Simulation summary

| Crystal | Symmetry | Method | Result |
|---|---|---|---|
| Ba2SbVO6 | P4/mmm | PBE | unit cell volume (Z = 1) 138.1 Å³ |
| calcite-type BGaO3 | - | revTPSS | unit cell volume (hexagonal axes) 261.3 Å³; number of formula units Z 6 |
| O4S2Sn2TiZr | I4mm | LDA | unit cell volume 326.9 Å³; number of formula units Z 2 |
| NSc | R3m | PBEsol | unit cell volume (hexagonal axes, Z = 15) 423.1 Å³; volume per atom 14.10 Å³ |
| MgRbSb | P4/nmm | LDA | unit cell volume (Z = 2) 189.8 Å³ |
| YCo3Si | Imma | r2SCAN | unit cell volume (20 atoms) 306.8 Å³ |
| CrMnSi6Ta | I4mm | r2SCAN | unit cell volume (18 atoms) 227.2 Å³ |
| CNbTlZr | P-3m1 | r2SCAN | unit cell volume (Z = 2) 138.3 Å³; volume per atom 17.29 Å³ |
| HgO | P63mc | PET-OMat-S+D3(BJ) (machine-learned potential) | unit cell volume (Z = 6) 217.6 Å³ |
| AgGaI4 | I-4 | PBEsol | unit cell volume (Z = 2) 460.8 Å³ |
| BaHfNbO6Sr | F-43m | r2SCAN | unit cell volume 552.3 Å³; number of atoms in the cell 40; volume per atom 13.81 Å³ |
| Mg2Pb3Se2Te3 | Immm | PBEsol | unit cell volume (20 atoms) 571.7 Å³ |
| BiSb3Te2Y6 | C2/m | r2SCAN+rVV10 | unit cell volume (Z = 2) 711.4 Å³ |
| As5Ga4In | R3m | PET-OMat-S (machine-learned potential) | unit cell volume (hexagonal axes, 30 atoms) 749.7 Å³; volume per atom 24.99 Å³ |
| BaILaO2 | I4mm | optPBE-vdW | unit cell volume (10 atoms) 263.8 Å³; volume per atom 26.38 Å³ |
| Bi2NbO8Ta | Pm | SevenNet-0 (machine-learned potential) | unit cell volume 177.0 Å³; number of atoms in the cell 12 |
| Rh2Co3 | R-3m | SevenNet-l3i5 (machine-learned potential) | unit cell volume (hexagonal axes) 183.1 Å³; number of atoms in the cell 15 |
| F4K2OTe | Cmcm | CHGNet 0.3.0 (machine-learned potential) | unit cell volume (32 atoms) 604.5 Å³; volume per atom 18.89 Å³ |
| Al2CS | R3m | MACE-MPA-0 (machine-learned potential) | unit cell volume (hexagonal axes, 12 atoms) 187.2 Å³ |
| Mo2O11Ta2 | R-3m | r2SCAN+rVV10 | unit cell volume (hexagonal axes) 686.2 Å³; number of atoms in the cell 45 |
| NiRh3Zn4 | P4/mmm | r2SCAN | unit cell volume 103.2 Å³; number of formula units Z 1; volume per atom 12.90 Å³ |
| TlFeSe2 | F222 | r2SCAN | unit cell volume (48 atoms) 1279 Å³ |
| HfIn2Li2Zn | I4mm | r2SCAN+SOC | unit cell volume (24 atoms) 430.9 Å³ |
| BiGaSe3 | P21/m | r2SCAN | unit cell volume (10 atoms) 302.1 Å³ |
| S2Zr | Pca21 | PBEsol | unit cell volume (12 atoms) 233.3 Å³ |
| CdGeLa | P63mc | PBEsol | unit cell volume (Z = 2) 148.0 Å³ |
| RuTi4 | R-3m | BEEF-vdW | unit cell volume (hexagonal axes, 15 atoms) 240.6 Å³ |
| F2N2Y3 | R-3m | r2SCAN+D4 | unit cell volume (hexagonal axes) 591.4 Å³; number of atoms in the cell 42; volume per atom 14.08 Å³ |
| HfP4Sr2Zr | P2/m | MACE-MPA-0 (machine-learned potential) | unit cell volume 183.8 Å³; number of formula units Z 1; volume per atom 22.97 Å³ |
| Hf2Pb | I4/mmm | vdW-DF3-opt1 | unit cell volume 132.0 Å³; number of formula units Z 2; volume per atom 22.00 Å³ |
| Al10Fe2Tb | Cmcm | PBE | unit cell volume 813.3 Å³; number of atoms in the cell 52 |
| Nb3S | Pm-3n | HSE06 | unit cell volume (8 atoms) 126.9 Å³; volume per atom 15.86 Å³ |